{"formula": "Al₅C₃N", "sg": "P6₃mc, No. 186", "xc": "r2SCAN shifted to the HSE06 gap", "refractive index at 589 nm (across c)": 2.53, "refractive index at 589 nm (along c)": 2.71}
{"formula": "CaCrO₃", "sg": "P-1, No. 2", "xc": "r2SCAN+U shifted to the HSE06 gap", "refractive index at 589 nm (at 49° from c)": 2.59, "refractive index at 589 nm (at 47° from a)": 2.88, "refractive index at 589 nm (at 42° from b)": 3.69}
{"formula": "MnGaTeO₆", "sg": "C2/c, No. 15", "xc": "r2SCAN+U shifted to the HSE06 gap", "refractive index at 589 nm (along b)": 2.28, "refractive index at 589 nm (at 28° from a)": 2.29, "refractive index at 589 nm (at 27° from c)": 2.34}
{"formula": "Cs₂RbNbTe₄", "sg": "I-42m, No. 121", "xc": "r2SCAN+rVV10 shifted to the HSE06 gap", "refractive index at 589 nm (across c)": 2.87, "refractive index at 589 nm (along c)": 2.91}
{"formula": "Mg₂PoS", "sg": "I-42d, No. 122", "xc": "r2SCAN+rVV10 shifted to the HSE06 gap", "refractive index at 589 nm (across c)": 2.47, "refractive index at 589 nm (along c)": 2.50}
{"formula": "Lu₂SeS₂", "sg": "Immm, No. 71", "xc": "r2SCAN+rVV10 shifted to the HSE06 gap", "refractive index at 589 nm (along a)": 2.68, "refractive index at 589 nm (along b)": 2.53, "refractive index at 589 nm (along c)": 2.58}
{"formula": "Ba₂Cu₂P₂Te₂O₁₃", "sg": "C2/c, No. 15", "xc": "r2SCAN shifted to the HSE06 gap", "refractive index at 589 nm (along b)": 1.77, "refractive index at 589 nm (at 40° from c)": 1.92, "refractive index at 589 nm (at 30° from a)": 1.95}
{"formula": "RbSc(CO3)2", "sg": "C2/c", "xc": "r2SCAN shifted to the HSE06 gap", "refractive index at 589 nm (at 27° from c)": 1.59, "refractive index at 589 nm (along b)": 1.69, "refractive index at 589 nm (at 47° from a)": 1.73}
{"formula": "tellurite (TeO₂)", "xc": "r2SCAN+rVV10 shifted to the HSE06 gap", "refractive index at 589 nm (along a)": 2.26, "refractive index at 589 nm (along b)": 2.43, "refractive index at 589 nm (along c)": 2.18, "expt.": "refractive index = 2.18 (tellurite, orthorhombic, at 671 nm)"}
{"formula": "C₁₀H₁₀N₆", "sg": "P-1, No. 2", "xc": "r2SCAN+rVV10 shifted to the HSE06 gap", "refractive index at 589 nm (at 35° from c)": 1.70, "refractive index at 589 nm (at 6° from a)": 1.73, "refractive index at 589 nm (at 50° from b)": 1.83}
{"formula": "Mg₂MnN₃", "sg": "Cmc2₁, No. 36", "xc": "r2SCAN shifted to the HSE06 gap", "refractive index at 589 nm (along a)": 2.99, "refractive index at 589 nm (along b)": 2.76, "refractive index at 589 nm (along c)": 3.05}
{"formula": "Li2CeNpS4", "sg": "P2/m", "xc": "r2SCAN shifted to the HSE06 gap", "refractive index at 589 nm (nearly perpendicular to the bc plane)": 2.48, "refractive index at 589 nm (along b)": 2.88, "refractive index at 589 nm (at 4° from c)": 3.17}
{"formula": "AgV2O6", "sg": "P-1", "xc": "r2SCAN shifted to the HSE06 gap", "refractive index at 589 nm (at 16° from c)": 1.26, "refractive index at 589 nm (at 37° from b)": 1.36, "refractive index at 589 nm (nearly perpendicular to the bc plane)": 2.41}
{"formula": "Pa2NpO7", "sg": "R-3m", "xc": "r2SCAN shifted to the HSE06 gap", "refractive index at 589 nm (across c)": 2.26, "refractive index at 589 nm (along c)": 2.28}
{"formula": "CrPaTiO6", "sg": "P-31c", "xc": "r2SCAN+U shifted to the HSE06 gap", "refractive index at 589 nm (across c)": 2.44, "refractive index at 589 nm (along c)": 2.22}
{"formula": "(NH₃OH)Cl", "sg": "P2₁/c, No. 14", "xc": "r2SCAN+rVV10 shifted to the HSE06 gap", "refractive index at 589 nm (at 20° from a)": 1.64, "refractive index at 589 nm (at 11° from c)": 1.67, "refractive index at 589 nm (along b)": 1.69}
{"formula": "AgPd2F6", "sg": "C2/m", "xc": "r2SCAN shifted to the HSE06 gap", "refractive index at 589 nm (perpendicular to the bc plane)": 1.31, "refractive index at 589 nm (along c)": 1.83, "refractive index at 589 nm (along b)": 3.30}
{"formula": "ScSeS", "sg": "P-1, No. 2", "xc": "r2SCAN shifted to the HSE06 gap", "refractive index at 589 nm (at 34° from c)": 3.03, "refractive index at 589 nm (at 15° from a)": 3.14, "refractive index at 589 nm (along b)": 5.26}
{"formula": "Mn₂TeS₆", "sg": "C2/m, No. 12", "xc": "r2SCAN+rVV10 shifted to the HSE06 gap", "refractive index at 589 nm (along b)": 3.67, "refractive index at 589 nm (at 37° from c)": 3.51, "refractive index at 589 nm (at 50° from a)": 4.20}
{"formula": "Al₃Cm₃Si₃O₁₂N₂", "sg": "C2, No. 5", "xc": "r2SCAN shifted to the HSE06 gap", "refractive index at 589 nm (at 15° from c)": 1.90, "refractive index at 589 nm (at 14° from a)": 1.91, "refractive index at 589 nm (along b)": 1.93}
{"formula": "C₈H₁₈S₂Te", "sg": "C2/c, No. 15", "xc": "r2SCAN+rVV10 shifted to the HSE06 gap", "refractive index at 589 nm (nearly perpendicular to the bc plane)": 1.76, "refractive index at 589 nm (along b)": 1.89, "refractive index at 589 nm (at 6° from c)": 2.06}
{"formula": "Rb₃Pr₃ZrS₈", "sg": "R-3m, No. 166", "xc": "r2SCAN+rVV10 shifted to the HSE06 gap", "refractive index at 589 nm (across c)": 2.42, "refractive index at 589 nm (along c)": 2.20}
{"formula": "SnSe", "sg": "Cmcm, No. 63", "xc": "r2SCAN+rVV10 shifted to the HSE06 gap", "refractive index at 589 nm (along a)": 3.10, "refractive index at 589 nm (along b)": 3.14, "refractive index at 589 nm (along c)": 5.86, "expt.": "SnSe (orthorhombic distorted rock salt, Pnma): refractive index = 3.9 (300 K)"}
{"formula": "Na₂MnP₂O₇", "sg": "P-1, No. 2", "xc": "r2SCAN+U shifted to the HSE06 gap", "refractive index at 589 nm (at 28° from c)": 1.60, "refractive index at 589 nm (at 42° from b)": 1.61, "refractive index at 589 nm (at 23° from a)": 1.62}
{"formula": "K3NaCr2Cl9", "sg": "P-3m1", "xc": "r2SCAN+U+rVV10 shifted to the HSE06 gap", "refractive index at 589 nm (across c)": 1.55, "refractive index at 589 nm (along c)": 1.31}
{"formula": "Ag₄Hg₃Sn₂Se₉", "sg": "P1, No. 1", "xc": "r2SCAN+rVV10 shifted to the HSE06 gap", "refractive index at 589 nm (at 19° from b)": 3.17, "refractive index at 589 nm (at 34° from a)": 3.41, "refractive index at 589 nm (at 38° from c)": 3.48}
{"formula": "AgCuPO₄", "sg": "I-4, No. 82", "xc": "r2SCAN shifted to the HSE06 gap", "refractive index at 589 nm (across c)": 2.36, "refractive index at 589 nm (along c)": 2.06}
{"formula": "MgZnSe₂", "sg": "P-4m2, No. 115", "xc": "r2SCAN+rVV10 shifted to the HSE06 gap", "refractive index at 589 nm (across c)": 2.39, "refractive index at 589 nm (along c)": 2.38}
{"formula": "LiAgSO4", "sg": "I-4", "xc": "r2SCAN shifted to the HSE06 gap", "refractive index at 589 nm (across c)": 1.61, "refractive index at 589 nm (along c)": 1.60}
{"formula": "Dy₂GeO₅", "sg": "C2/c, No. 15", "xc": "r2SCAN shifted to the HSE06 gap", "refractive index at 589 nm (along b)": 1.83, "refractive index at 589 nm (nearly perpendicular to the ab plane)": 1.85, "refractive index at 589 nm (at 4° from a)": 1.86}
{"formula": "NaAs4O6Br", "sg": "Pnma", "xc": "r2SCAN+rVV10 shifted to the HSE06 gap", "refractive index at 589 nm (along a)": 1.95, "refractive index at 589 nm (along b)": 2.12, "refractive index at 589 nm (along c)": 2.06}
{"formula": "Na₃TlAt₄", "sg": "Cmmm, No. 65", "xc": "r2SCAN shifted to the HSE06 gap with spin–orbit coupling", "refractive index at 589 nm (along a)": 2.47, "refractive index at 589 nm (along b)": 2.43, "refractive index at 589 nm (along c)": 2.44}